First-principles data

According to r2SCAN+U shifted to the HSE06 gap, Ca2TiVO6 in No. 11 has a calculated onset above band gap of 0.27 eV, an onset of direct absorption at 10 per μm of 3.76 eV, a direct absorption at 589 nm of 0.00 per μm and an efficiency of an ideal solar cell 0.5 μm thick by direct absorption of 12.1 %.
According to r2SCAN shifted to the HSE06 gap, AuRh(SO4)2 in C2/m has a calculated onset above band gap of 0.13 eV, an onset of direct absorption at 10 per μm of 3.11 eV, a direct absorption at 589 nm of 0.00 per μm and an efficiency of an ideal solar cell 0.5 μm thick by direct absorption of 8.9 %.
At the r2SCAN+rVV10 shifted to the HSE06 gap level, K2CuBr4 in No. 123 shows a calculated onset above band gap of 0.06 eV, an onset of direct absorption at 10 per μm of 2.25 eV, a direct absorption at 589 nm of 0.00 per μm and an efficiency of an ideal solar cell 0.5 μm thick by direct absorption of 14.2 %.
At the r2SCAN+U+rVV10 shifted to the HSE06 gap level, CsCrSn2Br8 in No. 2 shows a calculated onset above band gap of 0.26 eV, an onset of direct absorption at 10 per μm of 3.59 eV, a direct absorption at 589 nm of 0.00 per μm and an efficiency of an ideal solar cell 0.5 μm thick by direct absorption of 7.8 %.
At the r2SCAN shifted to the HSE06 gap level, Ra2Pt3O8 in No. 12 shows a calculated onset above band gap of 0.14 eV, an onset of direct absorption at 10 per μm of 3.82 eV, a direct absorption at 589 nm of 0.00 per μm and an efficiency of an ideal solar cell 0.5 μm thick by direct absorption of 11.3 %.
According to r2SCAN+rVV10 shifted to the HSE06 gap, Cs2VSeS2 in C2/m has a calculated onset above band gap of 0.15 eV, an onset of direct absorption at 10 per μm of 3.32 eV, a direct absorption at 589 nm of 0.00 per μm and an efficiency of an ideal solar cell 0.5 μm thick by direct absorption of 11.5 %.
At the r2SCAN shifted to the HSE06 gap level, HfTi2Pt4Sb4 in I-42m shows a calculated onset above band gap of 0.45 eV, an onset of direct absorption at 10 per μm of 2.20 eV, a direct absorption at 589 nm of 3.8 per μm and an efficiency of an ideal solar cell 0.5 μm thick by direct absorption of 17.1 %.
According to r2SCAN shifted to the HSE06 gap, RaFe2S4 in No. 87 has a calculated onset above band gap of 0.30 eV, an onset of direct absorption at 10 per μm of 2.71 eV, a direct absorption at 589 nm of 0.00 per μm and an efficiency of an ideal solar cell 0.5 μm thick by direct absorption of 7.7 %.
According to r2SCAN shifted to the HSE06 gap, Ag6Si2O7 in No. 13 has a calculated onset above band gap of 0.71 eV, an onset of direct absorption at 10 per μm of 2.88 eV, a direct absorption at 589 nm of 0.92 per μm and an efficiency of an ideal solar cell 0.5 μm thick by direct absorption of 15.3 %.
At the r2SCAN shifted to the HSE06 gap level, Sr5Ru2N7 in No. 2 shows a calculated onset above band gap of 0.07 eV, an onset of direct absorption at 10 per μm of 1.60 eV, a direct absorption at 589 nm of 21 per μm and an efficiency of an ideal solar cell 0.5 μm thick by direct absorption of 30.8 %.
At the r2SCAN shifted to the HSE06 gap level, La2NpN4 in No. 55 shows a calculated onset above band gap of 0.67 eV, an onset of direct absorption at 10 per μm of 2.93 eV, a direct absorption at 589 nm of 0.00 per μm and an efficiency of an ideal solar cell 0.5 μm thick by direct absorption of 9.1 %.
At the r2SCAN+rVV10 shifted to the HSE06 gap level, ordered In0.5Al0.5Sb in No. 122 shows a calculated onset above band gap of 0.07 eV, an onset of direct absorption at 10 per μm of 2.26 eV, a direct absorption at 589 nm of 5.5 per μm and an efficiency of an ideal solar cell 0.5 μm thick by direct absorption of 30.1 %.
At the r2SCAN+rVV10 shifted to the HSE06 gap level, Na3YU2Te6 in C2/m shows a calculated onset above band gap of 0.03 eV, an onset of direct absorption at 10 per μm of 1.50 eV, a direct absorption at 589 nm of 12 per μm and an efficiency of an ideal solar cell 0.5 μm thick by direct absorption of 31.9 %.
According to r2SCAN+U shifted to the HSE06 gap, MnHfV2O6 in No. 1 has a calculated onset above band gap of 0.03 eV, an onset of direct absorption at 10 per μm of 2.77 eV, a direct absorption at 589 nm of 0.00 per μm and an efficiency of an ideal solar cell 0.5 μm thick by direct absorption of 11.1 %.
According to r2SCAN+U shifted to the HSE06 gap, AgCoF4 in Cmmm has a calculated onset above band gap of 0.11 eV, an onset of direct absorption at 10 per μm of 2.33 eV, a direct absorption at 589 nm of 0.00 per μm and an efficiency of an ideal solar cell 0.5 μm thick by direct absorption of 16.3 %.
At the r2SCAN+U shifted to the HSE06 gap level, SrVO3 in No. 11 shows a calculated onset above band gap of 0.10 eV, an onset of direct absorption at 10 per μm of 4.30 eV, a direct absorption at 589 nm of 0.00 per μm and an efficiency of an ideal solar cell 0.5 μm thick by direct absorption of 7.4 %.
According to r2SCAN shifted to the HSE06 gap, AgZn2AlSe4 in I-42m has a calculated onset above band gap of 0.11 eV, an onset of direct absorption at 10 per μm of 3.56 eV, a direct absorption at 589 nm of 0.00 per μm and an efficiency of an ideal solar cell 0.5 μm thick by direct absorption of 15.7 %.
At the r2SCAN+rVV10 shifted to the HSE06 gap level, Cs5AgSb2 in No. 166 shows a calculated onset above band gap of 0.40 eV, an onset of direct absorption at 10 per μm of 2.17 eV, a direct absorption at 589 nm of 8.3 per μm and an efficiency of an ideal solar cell 0.5 μm thick by direct absorption of 18.3 %.
According to r2SCAN shifted to the HSE06 gap, Na3Cu3P2 in No. 166 has a calculated onset above band gap of 0.33 eV and an efficiency of an ideal solar cell 0.5 μm thick by direct absorption of 22.7 %.
At the r2SCAN+rVV10 shifted to the HSE06 gap level, Pa6CCl15 in I4mm shows a calculated onset above band gap of 0.24 eV, an onset of direct absorption at 10 per μm of 1.16 eV, a direct absorption at 589 nm of 22 per μm and an efficiency of an ideal solar cell 0.5 μm thick by direct absorption of 23.7 %.
According to r2SCAN+U shifted to the HSE06 gap, Zn2NiSeO6 in No. 15 has a calculated onset above band gap of 0.84 eV, an onset of direct absorption at 10 per μm of 4.08 eV, a direct absorption at 589 nm of 0.00 per μm and an efficiency of an ideal solar cell 0.5 μm thick by direct absorption of 2.3 %.
At the r2SCAN+rVV10 shifted to the HSE06 gap level, BiH4Cl in P21/m shows a calculated onset above band gap of 0.04 eV and an efficiency of an ideal solar cell 0.5 μm thick by direct absorption of 24.7 %.
At the r2SCAN+rVV10 shifted to the HSE06 gap level, OsBr3Cl2 in No. 2 shows a calculated onset above band gap of 0.10 eV, an onset of direct absorption at 10 per μm of 1.84 eV, a direct absorption at 589 nm of 32 per μm and an efficiency of an ideal solar cell 0.5 μm thick by direct absorption of 29.2 %.
At the r2SCAN shifted to the HSE06 gap level, Sr6PN2F3 in C2/m shows a calculated onset above band gap of 0.25 eV, an onset of direct absorption at 10 per μm of 2.88 eV, a direct absorption at 589 nm of 0.22 per μm and an efficiency of an ideal solar cell 0.5 μm thick by direct absorption of 16.4 %.
At the r2SCAN+rVV10 shifted to the HSE06 gap level, NaRaSb in No. 189 shows a calculated onset above band gap of 0.09 eV, an onset of direct absorption at 10 per μm of 2.02 eV, a direct absorption at 589 nm of 12 per μm and an efficiency of an ideal solar cell 0.5 μm thick by direct absorption of 29.7 %.
According to r2SCAN+U shifted to the HSE06 gap, Ba2YFe3O8 in No. 123 has a calculated onset above band gap of 0.89 eV, an onset of direct absorption at 10 per μm of 4.08 eV, a direct absorption at 589 nm of 0.00 per μm and an efficiency of an ideal solar cell 0.5 μm thick by direct absorption of 1.9 %.
According to r2SCAN shifted to the HSE06 gap, Na4CaU3N8 in No. 166 has a calculated onset above band gap of 0.37 eV, an onset of direct absorption at 10 per μm of 2.99 eV, a direct absorption at 589 nm of 0.00 per μm and an efficiency of an ideal solar cell 0.5 μm thick by direct absorption of 7.8 %.
At the r2SCAN shifted to the HSE06 gap level, Na5TlSn3 in No. 14 shows a calculated onset above band gap of 0.25 eV, an onset of direct absorption at 10 per μm of 1.11 eV, a direct absorption at 589 nm of 68 per μm and an efficiency of an ideal solar cell 0.5 μm thick by direct absorption of 11.8 %.
According to r2SCAN shifted to the HSE06 gap, CaBiO3 in No. 12 has a calculated onset above band gap of 0.70 eV, an onset of direct absorption at 10 per μm of 2.18 eV and an efficiency of an ideal solar cell 0.5 μm thick by direct absorption of 12.9 %.
At the r2SCAN+rVV10 shifted to the HSE06 gap level, K3Np2PuSe6 in No. 12 shows a calculated onset above band gap of 0.10 eV, an onset of direct absorption at 10 per μm of 1.85 eV, a direct absorption at 589 nm of 11 per μm and an efficiency of an ideal solar cell 0.5 μm thick by direct absorption of 25.6 %.
At the r2SCAN+rVV10 shifted to the HSE06 gap level, Cu(SCN)2 in No. 2 shows a calculated onset above band gap of 0.02 eV, an onset of direct absorption at 10 per μm of 2.34 eV, a direct absorption at 589 nm of 0.00 per μm and an efficiency of an ideal solar cell 0.5 μm thick by direct absorption of 16.5 %.
According to r2SCAN+rVV10 shifted to the HSE06 gap, Cs2SiP2 in No. 72 has a calculated onset above band gap of 0.36 eV, an onset of direct absorption at 10 per μm of 2.95 eV, a direct absorption at 589 nm of 0.00 per μm and an efficiency of an ideal solar cell 0.5 μm thick by direct absorption of 11.4 %.